r2SCAN+rVV10 gives Bi2Sn2Te5 (P-3m1) a phonon entropy S$_{ph}$(50 K) of 97.2 J/(mol K), a phonon entropy S$_{ph}$(100 K) of 218.7 J/(mol K), a phonon entropy S$_{ph}$(200 K) of 364.5 J/(mol K), a phonon entropy S$_{ph}$(298 K) of 452.7 J/(mol K), a phonon entropy S$_{ph}$(600 K) of 608.4 J/(mol K) and a phonon entropy S$_{ph}$(1000 K) of 722.7 J/(mol K).
r2SCAN gives Y2Ni2Ga (Immm) a phonon entropy S$_{ph}$(50 K) of 19.0 J/(mol K), a phonon entropy S$_{ph}$(100 K) of 66.5 J/(mol K), a phonon entropy S$_{ph}$(200 K) of 139.0 J/(mol K), a phonon entropy S$_{ph}$(298 K) of 186.0 J/(mol K), a phonon entropy S$_{ph}$(600 K) of 271.5 J/(mol K) and a phonon entropy S$_{ph}$(1000 K) of 335.0 J/(mol K).
r2SCAN+rVV10 predicts that SnI$_{2}$O$_{6}$F$_{2}$ (P2$_{1}$) has a phonon entropy S$_{ph}$(50 K) of 24 J/(mol K), a phonon entropy S$_{ph}$(100 K) of 73 J/(mol K), a phonon entropy S$_{ph}$(200 K) of 168 J/(mol K), a phonon entropy S$_{ph}$(298 K) of 246 J/(mol K), a phonon entropy S$_{ph}$(600 K) of 411 J/(mol K) and a phonon entropy S$_{ph}$(1000 K) of 544 J/(mol K).
r2SCAN predicts that InAl(BO3)2 (R-3) has a phonon entropy S$_{ph}$(50 K) of 4 J/(mol K), a phonon entropy S$_{ph}$(100 K) of 20 J/(mol K), a phonon entropy S$_{ph}$(200 K) of 70 J/(mol K), a phonon entropy S$_{ph}$(298 K) of 121 J/(mol K), a phonon entropy S$_{ph}$(600 K) of 247 J/(mol K) and a phonon entropy S$_{ph}$(1000 K) of 360 J/(mol K).
r2SCAN gives Rb2CN2 (C2/m) a phonon entropy S$_{ph}$(50 K) of 26.5 J/(mol K), a phonon entropy S$_{ph}$(100 K) of 66.0 J/(mol K), a phonon entropy S$_{ph}$(200 K) of 122.0 J/(mol K), a phonon entropy S$_{ph}$(298 K) of 159.0 J/(mol K), a phonon entropy S$_{ph}$(600 K) of 231.0 J/(mol K) and a phonon entropy S$_{ph}$(1000 K) of 289.5 J/(mol K).
r2SCAN gives SrCaN$_{4}$ (C2) a phonon entropy S$_{ph}$(100 K) of 34.8 J/(mol K), a phonon entropy S$_{ph}$(200 K) of 92.4 J/(mol K), a phonon entropy S$_{ph}$(298 K) of 136.8 J/(mol K), a phonon entropy S$_{ph}$(600 K) of 226.2 J/(mol K) and a phonon entropy S$_{ph}$(1000 K) of 298.2 J/(mol K).
r2SCAN predicts that B-type Er$_{2}$SiO$_{5}$ has a phonon entropy S$_{ph}$(50 K) of 12.0 J/(mol K), a phonon entropy S$_{ph}$(100 K) of 42.4 J/(mol K), a phonon entropy S$_{ph}$(200 K) of 103.2 J/(mol K), a phonon entropy S$_{ph}$(298 K) of 154.4 J/(mol K), a phonon entropy S$_{ph}$(600 K) of 269.6 J/(mol K) and a phonon entropy S$_{ph}$(1000 K) of 364.8 J/(mol K).
r2SCAN+rVV10 predicts that Ba$_{6}$Te$_{5}$Se (C2/m) has a phonon entropy S$_{ph}$(50 K) of 119 J/(mol K), a phonon entropy S$_{ph}$(100 K) of 278 J/(mol K), a phonon entropy S$_{ph}$(200 K) of 473 J/(mol K), a phonon entropy S$_{ph}$(298 K) of 589 J/(mol K), a phonon entropy S$_{ph}$(600 K) of 797 J/(mol K) and a phonon entropy S$_{ph}$(1000 K) of 949 J/(mol K).
r2SCAN+rVV10 gives MgHg$_{2}$S$_{3}$ (Imm2) a phonon entropy S$_{ph}$(50 K) of 54.6 J/(mol K), a phonon entropy S$_{ph}$(100 K) of 102.0 J/(mol K), a phonon entropy S$_{ph}$(200 K) of 176.4 J/(mol K), a phonon entropy S$_{ph}$(298 K) of 229.2 J/(mol K), a phonon entropy S$_{ph}$(600 K) of 328.8 J/(mol K) and a phonon entropy S$_{ph}$(1000 K) of 404.4 J/(mol K).
r2SCAN+rVV10 gives RbPb$_{2}$Br$_{5}$ (I4/mcm) a phonon entropy S$_{ph}$(50 K) of 97.6 J/(mol K), a phonon entropy S$_{ph}$(100 K) of 206.4 J/(mol K), a phonon entropy S$_{ph}$(200 K) of 336.0 J/(mol K), a phonon entropy S$_{ph}$(298 K) of 414.4 J/(mol K), a phonon entropy S$_{ph}$(600 K) of 552.8 J/(mol K) and a phonon entropy S$_{ph}$(1000 K) of 654.4 J/(mol K).
r2SCAN+U+rVV10 predicts that In$_{2}$Cr$_{3}$F$_{8}$ (P$\bar{1}$) has a phonon entropy S$_{ph}$(50 K) of 58 J/(mol K), a phonon entropy S$_{ph}$(100 K) of 144 J/(mol K), a phonon entropy S$_{ph}$(200 K) of 289 J/(mol K), a phonon entropy S$_{ph}$(298 K) of 395 J/(mol K), a phonon entropy S$_{ph}$(600 K) of 604 J/(mol K) and a phonon entropy S$_{ph}$(1000 K) of 767 J/(mol K).
r2SCAN gives CaBi$_{2}$RuO$_{8}$ (P2/m) a phonon entropy S$_{ph}$(50 K) of 23 J/(mol K), a phonon entropy S$_{ph}$(100 K) of 74 J/(mol K), a phonon entropy S$_{ph}$(200 K) of 181 J/(mol K), a phonon entropy S$_{ph}$(298 K) of 270 J/(mol K), a phonon entropy S$_{ph}$(600 K) of 456 J/(mol K) and a phonon entropy S$_{ph}$(1000 K) of 602 J/(mol K).
r2SCAN predicts that Ho$_{6}$Zn$_{23}$ (Fm$\bar{3}$m) has a phonon entropy S$_{ph}$(50 K) of 128 J/(mol K), a phonon entropy S$_{ph}$(100 K) of 415 J/(mol K), a phonon entropy S$_{ph}$(200 K) of 838 J/(mol K), a phonon entropy S$_{ph}$(298 K) of 1111 J/(mol K), a phonon entropy S$_{ph}$(600 K) of 1607 J/(mol K) and a phonon entropy S$_{ph}$(1000 K) of 1975 J/(mol K).
r2SCAN predicts that CaMgGe (Pnma) has a phonon entropy S$_{ph}$(50 K) of 6.9 J/(mol K), a phonon entropy S$_{ph}$(100 K) of 29.1 J/(mol K), a phonon entropy S$_{ph}$(200 K) of 68.7 J/(mol K), a phonon entropy S$_{ph}$(298 K) of 95.7 J/(mol K), a phonon entropy S$_{ph}$(600 K) of 146.4 J/(mol K) and a phonon entropy S$_{ph}$(1000 K) of 184.2 J/(mol K).
r2SCAN+rVV10 gives the barium manganese scandium telluride Ba2MnScTe5 (Cmc21) a phonon entropy S$_{ph}$(50 K) of 83.7 J/(mol K), a phonon entropy S$_{ph}$(100 K) of 190.8 J/(mol K), a phonon entropy S$_{ph}$(200 K) of 329.4 J/(mol K), a phonon entropy S$_{ph}$(298 K) of 415.8 J/(mol K), a phonon entropy S$_{ph}$(600 K) of 570.6 J/(mol K) and a phonon entropy S$_{ph}$(1000 K) of 684.9 J/(mol K).
r2SCAN+rVV10 predicts that SnSb4Se7 (P-3m1) has a phonon entropy S$_{ph}$(50 K) of 95 J/(mol K), a phonon entropy S$_{ph}$(100 K) of 238 J/(mol K), a phonon entropy S$_{ph}$(200 K) of 425 J/(mol K), a phonon entropy S$_{ph}$(298 K) of 540 J/(mol K), a phonon entropy S$_{ph}$(600 K) of 746 J/(mol K) and a phonon entropy S$_{ph}$(1000 K) of 899 J/(mol K).
r2SCAN+rVV10 gives Rb$_{2}$PtTe$_{2}$ (Immm) a phonon entropy S$_{ph}$(50 K) of 51.5 J/(mol K), a phonon entropy S$_{ph}$(100 K) of 114.5 J/(mol K), a phonon entropy S$_{ph}$(200 K) of 193.0 J/(mol K), a phonon entropy S$_{ph}$(298 K) of 241.0 J/(mol K), a phonon entropy S$_{ph}$(600 K) of 327.5 J/(mol K) and a phonon entropy S$_{ph}$(1000 K) of 391.0 J/(mol K).
r2SCAN gives SrRh$_{2}$B$_{2}$ (Fddd) a phonon entropy S$_{ph}$(50 K) of 8.5 J/(mol K), a phonon entropy S$_{ph}$(100 K) of 33.5 J/(mol K), a phonon entropy S$_{ph}$(200 K) of 82.0 J/(mol K), a phonon entropy S$_{ph}$(298 K) of 119.5 J/(mol K), a phonon entropy S$_{ph}$(600 K) of 197.5 J/(mol K) and a phonon entropy S$_{ph}$(1000 K) of 259.0 J/(mol K).
r2SCAN gives LiBa$_{2}$B$_{5}$O$_{10}$ (P2$_{1}$/m) a phonon entropy S$_{ph}$(50 K) of 25 J/(mol K), a phonon entropy S$_{ph}$(100 K) of 79 J/(mol K), a phonon entropy S$_{ph}$(200 K) of 182 J/(mol K), a phonon entropy S$_{ph}$(298 K) of 272 J/(mol K), a phonon entropy S$_{ph}$(600 K) of 493 J/(mol K) and a phonon entropy S$_{ph}$(1000 K) of 695 J/(mol K).
r2SCAN+rVV10 gives Cs3Er2Br9 (R-3c) a phonon entropy S$_{ph}$(50 K) of 178 J/(mol K), a phonon entropy S$_{ph}$(100 K) of 360 J/(mol K), a phonon entropy S$_{ph}$(200 K) of 581 J/(mol K), a phonon entropy S$_{ph}$(298 K) of 717 J/(mol K), a phonon entropy S$_{ph}$(600 K) of 958 J/(mol K) and a phonon entropy S$_{ph}$(1000 K) of 1135 J/(mol K).
r2SCAN+U predicts that SrFeF$_{4}$ (I4/mcm) has a phonon entropy S$_{ph}$(50 K) of 16.8 J/(mol K), a phonon entropy S$_{ph}$(100 K) of 53.4 J/(mol K), a phonon entropy S$_{ph}$(200 K) of 121.2 J/(mol K), a phonon entropy S$_{ph}$(298 K) of 171.0 J/(mol K), a phonon entropy S$_{ph}$(600 K) of 269.4 J/(mol K) and a phonon entropy S$_{ph}$(1000 K) of 344.4 J/(mol K).
r2SCAN+U gives Mn$_{3}$VO$_{8}$ (Cmc2$_{1}$) a phonon entropy S$_{ph}$(50 K) of 5 J/(mol K), a phonon entropy S$_{ph}$(100 K) of 25 J/(mol K), a phonon entropy S$_{ph}$(200 K) of 91 J/(mol K), a phonon entropy S$_{ph}$(298 K) of 163 J/(mol K), a phonon entropy S$_{ph}$(600 K) of 335 J/(mol K) and a phonon entropy S$_{ph}$(1000 K) of 479 J/(mol K).
r2SCAN+U predicts that K3CrO4 (Fmm2) has a phonon entropy S$_{ph}$(50 K) of 23.2 J/(mol K), a phonon entropy S$_{ph}$(100 K) of 73.6 J/(mol K), a phonon entropy S$_{ph}$(200 K) of 157.6 J/(mol K), a phonon entropy S$_{ph}$(298 K) of 219.2 J/(mol K), a phonon entropy S$_{ph}$(600 K) of 343.2 J/(mol K) and a phonon entropy S$_{ph}$(1000 K) of 440.8 J/(mol K).
r2SCAN predicts that BaSnV$_{2}$O$_{8}$ (P$\bar{3}$) has a phonon entropy S$_{ph}$(50 K) of 32 J/(mol K), a phonon entropy S$_{ph}$(100 K) of 86 J/(mol K), a phonon entropy S$_{ph}$(200 K) of 188 J/(mol K), a phonon entropy S$_{ph}$(298 K) of 269 J/(mol K), a phonon entropy S$_{ph}$(600 K) of 444 J/(mol K) and a phonon entropy S$_{ph}$(1000 K) of 587 J/(mol K).